Calculated properties

We ran DFT-r2SCAN on CaAc2TcO6 in P21/c and found that its computed E_g^dir is 1.92 eV and its computed band gap including spin-orbit coupling is 1.91 eV. We ran r²SCAN+rVV10 shifted to the HSE06 gap on Cu5(NH3)4(CN)6 in P2_1/c and found that its refractive index at 589 nm at 27° to the c axis is 1.70, its index of refraction at 58° to the a-axis for a wavelength of 589 nm is 1.88 and its refractive index at 589 nm for light polarized along b is 2.01. We ran r²SCAN+U on Mg6NiO8 in Fm-3m and found that its average phonon frequency of the Mg atoms is 351 cm^-1, its average phonon frequency of the Ni atoms is 375 cm^-1 and its average phonon frequency of the O atoms is 473 cm^-1. When Ba3Al2Se6 in C2/c is calculated with r²SCAN+rVV10, the hole effective mass at 3 degrees from the crystallographic c direction is 0.65 m₀, the hole eff. mass (b direction) is 2.3 m₀ and the m_h at 3° to the (100) plane normal is 3.6 m₀.